Simulation summary

NdCrOSe2 in C2/m by DFT (r2SCAN) => field gradient Vzz (O) 3.41 ×10²¹ V/m², field gradient's asymmetry (O) 0.08, quadrupole coupling size (O) 2.11 MHz, highest NQR line (O) 0.632 MHz
SrLa3Cu4O10 in Pm by DFT (r2SCAN) => field gradient Vzz (Sr) 3.41 ×10²¹ V/m², field gradient's asymmetry (Sr) 0.67, quadrupole coupling size (Sr) 25.1 MHz, highest NQR line (Sr) 4.03 MHz
RbAgIBr6 in Imm2 by r2SCAN+rVV10 => field gradient Vzz (Rb) -1.02 ×10²¹ V/m², field gradient's asymmetry (Rb) 0.74, quadrupole coupling size (Rb) 3.30 MHz, highest NQR line (Rb) 1.79 MHz, field gradient Vzz (Ag) 4.52 ×10²¹ V/m², field gradient's asymmetry (Ag) 0.04
Fr2CrI4 in I4/mmm by r2SCAN+U+rVV10 => field gradient Vzz (Fr) 0.08 ×10²¹ V/m², field gradient's asymmetry (Fr) 0.00, field gradient Vzz (Cr) 2.45 ×10²¹ V/m², field gradient's asymmetry (Cr) 0.00, quadrupole coupling size (Cr) 8.89 MHz, highest NQR line (Cr) 4.45 MHz
NdCrO4 in I41/amd by r2SCAN+U => field gradient Vzz (Cr) 6.19 ×10²¹ V/m², field gradient's asymmetry (Cr) 0.00, quadrupole coupling size (Cr) 22.5 MHz, highest NQR line (Cr) 11.2 MHz, field gradient Vzz (O) -5.15 ×10²¹ V/m², field gradient's asymmetry (O) 0.70
CsRb2V3F12 in P-1 by r2SCAN+U => field gradient Vzz (Cs) -7.71 ×10²¹ V/m², field gradient's asymmetry (Cs) 0.59, quadrupole coupling size (Cs) 0.640 MHz, highest NQR line (Cs) 0.132 MHz, field gradient Vzz (Rb) -2.63 ×10²¹ V/m², field gradient's asymmetry (Rb) 0.29
BiCd2HfO6 in R3 by DFT (r2SCAN) => field gradient Vzz (Bi) 4.66 ×10²¹ V/m², field gradient's asymmetry (Bi) 0.00, quadrupole coupling size (Bi) 47.5 MHz, highest NQR line (Bi) 7.92 MHz, field gradient Vzz (Hf) 3.18 ×10²¹ V/m², field gradient's asymmetry (Hf) 0.00
NbFe2Pd6 in C2/m by DFT (r2SCAN) => field gradient Vzz (Nb) -2.70 ×10²¹ V/m², field gradient's asymmetry (Nb) 0.80, quadrupole coupling size (Nb) 20.9 MHz, highest NQR line (Nb) 3.29 MHz, field gradient Vzz (Fe) -2.62 ×10²¹ V/m², field gradient's asymmetry (Fe) 0.42
Tl2GeTe3O12 in R-3m by DFT (r2SCAN) => field gradient Vzz (Tl) 0.67 ×10²¹ V/m², field gradient's asymmetry (Tl) 0.00, field gradient Vzz (Ge) -0.75 ×10²¹ V/m², field gradient's asymmetry (Ge) 0.00, quadrupole coupling size (Ge) 3.54 MHz, highest NQR line (Ge) 0.590 MHz
Sc7C2Bi3 in Cmmm by DFT (r2SCAN) => field gradient Vzz (C) 0.43 ×10²¹ V/m², field gradient's asymmetry (C) 0.69
perovskite TlMnF3 by r2SCAN+U => field gradient Vzz (Tl) 0.00 ×10²¹ V/m², field gradient Vzz (Mn) 0.00 ×10²¹ V/m², field gradient Vzz (F) 5.70 ×10²¹ V/m², field gradient's asymmetry (F) 0.00
RaMg2RuH8 in P4_2/mmc by DFT (r2SCAN) => field gradient Vzz (Ra) -21.9 ×10²¹ V/m², field gradient's asymmetry (Ra) 0.00, field gradient Vzz (Mg) 1.20 ×10²¹ V/m², field gradient's asymmetry (Mg) 0.17, quadrupole coupling size (Mg) 5.75 MHz, highest NQR line (Mg) 1.72 MHz
K2Sn2Ge2O7 in P-3m1 by DFT (r2SCAN) => field gradient Vzz (K) 0.64 ×10²¹ V/m², field gradient's asymmetry (K) 0.00, quadrupole coupling size (K) 0.937 MHz, highest NQR line (K) 0.469 MHz, field gradient Vzz (Sn) -25.8 ×10²¹ V/m², field gradient's asymmetry (Sn) 0.00
TlMnVBr6 in C2 by r2SCAN+U+rVV10 => field gradient Vzz (Tl) -4.13 ×10²¹ V/m², field gradient's asymmetry (Tl) 0.31, field gradient Vzz (Mn) 0.55 ×10²¹ V/m², field gradient's asymmetry (Mn) 0.58, quadrupole coupling size (Mn) 4.37 MHz, highest NQR line (Mn) 1.24 MHz
SrSn(SO4)2 in P-3 by DFT (r2SCAN) => field gradient Vzz (S) -1.25 ×10²¹ V/m², field gradient's asymmetry (S) 0.00, quadrupole coupling size (S) 2.10 MHz, highest NQR line (S) 1.05 MHz
Rb2SrZn2Se4 in C2/m by r2SCAN+rVV10 => field gradient Vzz (Rb) -1.09 ×10²¹ V/m², field gradient's asymmetry (Rb) 0.24, quadrupole coupling size (Rb) 3.53 MHz, highest NQR line (Rb) 1.78 MHz, field gradient Vzz (Sr) 7.14 ×10²¹ V/m², field gradient's asymmetry (Sr) 0.13